Simulation summary

compound; space group; case; functional; remark; result; observed
Pd5ZnSe; P4/mmm, tetragonal; -; DFT-r2SCAN; -; lowest optical phonon at the zone centre (negative if imaginary) 81.09 cm⁻¹; -
Sr3FeNb2O9; P-1, triclinic; -; r²SCAN+U; -; "energy above hull 6 meV/atom; density 5.50 g/cm³"; -
Au2Ga2Te3Se; C2, monoclinic; ε_biax = -2.4% in the (001) plane; DFT-PBEsol; -; lowest optical phonon at the zone centre (negative if imaginary) 10.62 cm⁻¹; -
PuIBrCl; Imm2, orthorhombic; -; r²SCAN+rVV10; -; "hole mass (along b) 4.0 m_e; hole mass (along a) 27 m_e"; -
WTe2; P-6m2; -; r²SCAN-L; doubtful: it includes the strain energy of another functional's geometry; formation energy -0.1 eV/atom; WTe2 (Pmn21): formation enthalpy = -38 kJ/mol (single crystal, 298.15 K, fluorine combustion calorimetry)
HfSeTe; C2/m, monoclinic; neutral H_i, 36 atoms/cell; r²SCAN+D3(BJ); -; density of states within about 0.4 eV of the Fermi level 0.195 states/eV per atom; -
La2Ti2O7; P21; at 300 K; DFT-r2SCAN; -; "median speed (heat carriers along the worst direction) 2.5 km/s; median lifetime (heat carriers along the worst direction) 6.7 ps"; -
Hf5In; Cmmm; -; DFT-r2SCAN; -; bulk modulus 106 GPa; -
Mg2Zn3SeS4; I-4m2; -; DFT-r2SCAN; signs depend on the cell's orientation; "Pockels coefficient (r13) 1.16 pm/V; Pockels coefficient (r51) 0.95 pm/V"; -
NaMgHgF5; C2/c, monoclinic; -; DFT-r2SCAN; -; "field gradient Vzz (Na) 1.20 ×10²¹ V/m²; field gradient's asymmetry (Na) 0.41; quadrupole coupling size (Na) 3.02 MHz; highest NQR line (Na) 1.55 MHz; field gradient Vzz (Mg) 0.70 ×10²¹ V/m²; field gradient's asymmetry (Mg) 0.57"; -
Ca4Pt2AgAu; R-3m, rhombohedral; -; DFT-r2SCAN; -; "mean Bader charge (Ca) 1.37 e; mean Bader charge (Pt) -1.69 e; mean Bader charge (Ag) -0.84 e; mean Bader charge (Au) -1.25 e"; -
CrCo2Pt3; Cmmm; -; DFT-r2SCAN; -; states at the Fermi level 0.54 per eV per atom; -